Sc<sub>3</sub>Sn (P6<sub>3</sub>/mmc) by DFT (r2SCAN) => highest magnetic moment on any atom 0.57 μB, J<sub>s</sub> 0.30 T, abs(P(E<sub>F</sub>)) 21 %, E(lowest non-FM order) − E(FM) 24 meV per magnetic atom
film of cubic CdSe(110) on orthorhombic Zn<sub>2</sub>SnO<sub>4</sub>(010) [spinel (110)] by r2SCAN+rVV10 with HSE06 band edges => valence band discontinuity ΔE<sub>v</sub> (positive if higher in CdSe) 1.18 eV, conduction band discontinuity ΔE<sub>c</sub> (positive if higher in CdSe) -0.242 eV
Li<sub>2</sub>BiNpTe<sub>4</sub> (P2/m) by r2SCAN+rVV10 => E<sub>f</sub> -0.9 eV per atom
Ni<sub>5</sub>B<sub>2</sub>P (I4/mcm) by DFT (r2SCAN) => absorptive part of the interband relative permittivity at 3 eV 11, absorptive part of the interband relative permittivity at 5 eV 7.6
Sr5AuZn2 (I4/mcm) by DFT (r2SCAN) => number of interstitial electrons per formula unit 0.16
C<sub>20</sub>H<sub>12</sub>F<sub>4</sub>N<sub>2</sub> (P2<sub>1</sub>/c) by r2SCAN+rVV10 => calculated VBM–CBM gap 2.1 eV
Ni<sub>2</sub>Pt<sub>6</sub>Al (C2/m) by DFT (r2SCAN) => Ni-3d N(E<sub>F</sub>) per eV per Ni atom 0.89, Pt-5d N(E<sub>F</sub>) per eV per Pt atom 0.51, Al-3p N(E<sub>F</sub>) per eV per Al atom 0.13
2H-WSe2 (P63/mmc), Mo on W's site next to O on Se's site by hybrid DFT (HSE06) => binding energy E<sub>b</sub> for Mo<sub>W</sub><sup>0</sup> + O<sub>Se</sub><sup>0</sup> -> (Mo<sub>W</sub>–O<sub>Se</sub>)<sup>0</sup> (energy released on pairing) -0.07 eV
CaMnFeGe<sub>2</sub> (I-4m2) by DFT (r2SCAN) => EFG V<sub>zz</sub> (Ca) -0.92 ×10²¹ V/m², quadrupole asymmetry parameter for calcium 0.00, unsigned quadrupole coupling constant (QCC) of Ca 0.904 MHz, position of the highest-frequency peak in the calcium NQR spectrum 0.194 MHz, EFG V<sub>zz</sub> (Mn) 0.71 ×10²¹ V/m², quadrupole asymmetry parameter for manganese 0.00
Li<sub>2</sub>Sc<sub>4</sub>HfV<sub>2</sub>N<sub>8</sub> (P3m1), double counting: fixed, bands: pbesol, kelvin: 600 by PBEsol+DMFT at 600 K with a fixed double counting => proportion of states on the magnetic ions at the poorer edge of the DMFT band gap, defined as 0 if the gap is absent or set by a broad band 0.00 %
Eu<sub>2</sub>(CO<sub>3</sub>)<sub>3</sub> (C2) by hybrid DFT (HSE06) => calculated smallest direct band-gap energy E<sub>g</sub>,dir 3.11 eV
SrMgZn<sub>17</sub> (R3m) by DFT (r2SCAN) => E<sub>f</sub> -0.1 eV per atom